DFT results

PBE+D4 predicts that Bi6Te5Se in P3m1, #156 has a conventional cell volume of 394.2 Å³ and a number of formula units Z of 1.